First-principles data

Q: What does r²SCAN+D3(BJ) give for bismuth indate (R3c, No. 161)?
A: The calculated energy gap is 3.52 eV.

Task: estimate the r²SCAN+U result for CoBa<sub>2</sub>F<sub>6</sub> (I4/mmm, No. 139).
Answer: number of electrons in occupied 5p states per Ba atom 5.9, occupied Ba 5p band center relative to the valence band maximum -10.67 eV, number of electrons in occupied 3d states per Co atom 7.2, occupied Co 3d band center relative to the valence band maximum -2.19 eV, number of electrons in occupied 2p states per F atom 5.8 and occupied F 2p band center relative to the valence band maximum -3.43 eV

Task: estimate the DFT-r2SCAN result for HfLa<sub>2</sub>O<sub>5</sub> (Pnma, No. 62) (at 600 K).
Answer: median free path of the heat carriers 25 nm, v<sub>median</sub> of heat-carrying phonons 2.5 km s⁻¹ and median τ of heat-carrying phonons 10 ps

Task: estimate the AM05 result for BaMg3La2 (P4/mmm) (-4.5% uniaxial strain along [110]).
Answer: near-Fermi-level density of states (DOS, window half-width ≈ 0.2 eV) 0.887 states/eV per atom, energy relative to the unstrained structure 9.996 meV/atom and stress along the uniaxial loading direction (positive for tension) -2.145 GPa

Task: estimate the DFT-r2SCAN result for Al<sub>5</sub>AgS<sub>8</sub> (F-43m, No. 216) (at 300 K).
Answer: percentage ratio of third-order to harmonic forces under classical thermal sampling 16, four-phonon percentage of the total scattering rate of heat-carrying phonons 8 and 100 × κ<sub>C</sub>/(κ<sub>P</sub> + κ<sub>C</sub>) 13

Q: What does DFT-r2SCAN give for dicopper antimonide (P4/nmm, No. 129)?
A: The principal component of the electric field gradient at the antimony site is -8.17 ×10²¹ V/m², the quadrupole asymmetry parameter for antimony is 0.00, the size of the Sb NMR quadrupolar coupling C<sub>Q</sub> is 107 MHz and the highest zero-field quadrupole resonance frequency of the Sb nuclei is 32.2 MHz.

Q: What does DFT-HSE06 give for the V(2p3/2) photoemission peak of palmierite-type strontium orthovanadate?
A: The core-level binding energy referenced to the VBM is 513.72 eV.

Task: estimate the r²SCAN+rVV10 result for thortveitite-type In<sub>2</sub>Si<sub>2</sub>O<sub>7</sub>(110) covered by fcc Cu(111) (remark: this method failed a lab check: work of separation).
Answer: ideal work of separation (W<sub>sep</sub>) 1.31 J/m^2